Calculated properties

Formula  Symmetry  Functional  avg. imaginary dielectric constant from band-to-band transitions (800–2500 nm)  Average C_abs/V of a small sphere in water (λ = 700–1350 nm) [μm² per μm³]  Average C_abs/V of a small sphere in water (λ = 400–700 nm) [μm² per μm³]
cubic AlIrMg2  F-43m, #216  DFT-r2SCAN  17.5  6.7  21.8
Zr6P2N  P-62m  DFT-r2SCAN  40.7  4.3  14.6